PBEsol+DMFT gives the orthorhombic Ni₅As₂ (010) surface (space group #72) (d_slab = 11.2 Å) a Sommerfeld coefficient γ of 15.855 mJ/(mol K²).